formula & space group & functional & result \\
\hline
BiCuOS & P4/nmm & r²SCAN & second-order elastic constant C$_{11}$ 169 GPa; second-order elastic constant C$_{12}$ 73.4 GPa; second-order elastic constant C$_{13}$ 67.8 GPa; second-order elastic constant C$_{33}$ 117 GPa; second-order elastic constant C$_{44}$ 30.2 GPa; second-order elastic constant C$_{66}$ 48.7 GPa \\
HfZrC & C2/m & r²SCAN & second-order elastic constant C$_{11}$ 226 GPa; second-order elastic constant C$_{12}$ 53.0 GPa; second-order elastic constant C$_{13}$ 78.5 GPa; second-order elastic constant C$_{22}$ 284 GPa; second-order elastic constant C$_{23}$ 77.4 GPa; second-order elastic constant C$_{33}$ 255 GPa \\
La2Hf2O5S2 & I4/mmm & r²SCAN & second-order elastic constant C$_{11}$ 240 GPa; second-order elastic constant C$_{12}$ 74.8 GPa; second-order elastic constant C$_{13}$ 92.5 GPa; second-order elastic constant C$_{33}$ 182 GPa; second-order elastic constant C$_{44}$ 39.4 GPa; second-order elastic constant C$_{66}$ 91.0 GPa \\
Ba$_{6}$PdAg$_{5}$ & Cmmm & r²SCAN & second-order elastic constant C$_{11}$ 43.3 GPa; second-order elastic constant C$_{12}$ 19.8 GPa; second-order elastic constant C$_{13}$ 19.0 GPa; second-order elastic constant C$_{22}$ 44.4 GPa; second-order elastic constant C$_{23}$ 19.0 GPa; second-order elastic constant C$_{33}$ 45.0 GPa \\
Sc$_{4}$BSe$_{3}$ & Cmmm & r²SCAN & second-order elastic constant C$_{11}$ 167 GPa; second-order elastic constant C$_{12}$ 48.7 GPa; second-order elastic constant C$_{13}$ 63.4 GPa; second-order elastic constant C$_{22}$ 174 GPa; second-order elastic constant C$_{23}$ 37.8 GPa; second-order elastic constant C$_{33}$ 180 GPa \\
ZnFe$_{2}$V$_{3}$O$_{11}$ & P$\bar{1}$ & r2SCAN+U & second-order elastic constant C$_{11}$ 217 GPa; second-order elastic constant C$_{12}$ 92.1 GPa; second-order elastic constant C$_{13}$ 86.4 GPa; second-order elastic constant C$_{22}$ 202 GPa; second-order elastic constant C$_{23}$ 46.3 GPa; second-order elastic constant C$_{33}$ 120 GPa \\
AsS & Pbcn & r2SCAN+rVV10 & second-order elastic constant C$_{11}$ 70.8 GPa; second-order elastic constant C$_{12}$ 11.6 GPa; second-order elastic constant C$_{13}$ 24.6 GPa; second-order elastic constant C$_{22}$ 49.6 GPa; second-order elastic constant C$_{23}$ 2.4 GPa; second-order elastic constant C$_{33}$ 37.5 GPa \\
BaV$_{2}$TeO$_{8}$ & P2$_{1}$/c & r²SCAN & second-order elastic constant C$_{11}$ 50.4 GPa; second-order elastic constant C$_{12}$ 36.9 GPa; second-order elastic constant C$_{13}$ 22.9 GPa; second-order elastic constant C$_{22}$ 99.7 GPa; second-order elastic constant C$_{23}$ 23.7 GPa; second-order elastic constant C$_{33}$ 71.4 GPa \\